First-principles data

Crystal  Space group  Functional  Result
Ba₂Mo₂CO₅  P4/mmm  HSE06 hybrid DFT  conventional cell volume 132.1 Å³; number of atoms in the cell 10; volume per atom 13.21 Å³
MgFe₂  P6₃/mmc  r2SCAN meta-GGA  cell volume (12 atoms) 173.8 Å³
Ir4PdPtNi2Si8  Cm  DFT (PBE)  unit-cell volume 453.9 Å³; number of atoms in the cell 32; volume per atom 14.18 Å³
YUAs₂  R3̄m  r2SCAN meta-GGA  cell volume (hexagonal axes) 300.7 Å³; number of atoms in the cell 12
NbON  Pmmn  DFT (PBE)  cell volume V 84.60 Å³; number of atoms in the cell 6; volume per atom 14.10 Å³
SnF2  Fm-3m  DFT (PBE)  cell volume V 204.6 Å³; number of atoms in the cell 12
Fe₂OF₃  Amm2  r²SCAN+U  unit-cell volume 139.2 Å³; number of atoms in the cell 12; volume per atom 11.60 Å³
Sr₃Li₂Mg₂P₄  P3̄m1  HSE06 hybrid DFT  unit cell volume (Z = 1) 247.9 Å³
KLi₂SeCl  I4mm  HSE06 hybrid DFT  unit cell volume (10 atoms) 236.3 Å³
AsNbSe4  Cmmm  PET-MAD-S 1.6 (machine-learned potential)  unit cell volume 296.0 Å³; number of atoms in the cell 12; volume per atom 24.66 Å³
Ta₃O₂  P4/mmm  r2SCAN meta-GGA  unit cell volume (Z = 1) 72.25 Å³
scheelite-type ScVO4  I41/a  r2SCAN meta-GGA  volume of the conventional unit cell 251.6 Å³; number of atoms in the cell 24
In₃Al₃As₃N₂Sb  Cm  r2SCAN meta-GGA  unit-cell volume 511.1 Å³; number of atoms in the cell 24
Ga₂AlN₃  F222  PET-OMAD-S (machine-learned potential)  cell volume V 265.9 Å³; number of formula units Z 4
V4N2PAs  P-6m2  MACE-MPA-0 (machine-learned potential)  volume of the conventional unit cell (Z = 1) 88.29 Å³
BaSrW₂O₆  P4/mmm  DFT (PBEsol)  volume of the unit cell 128.3 Å³; number of atoms in the cell 10; volume per atom 12.83 Å³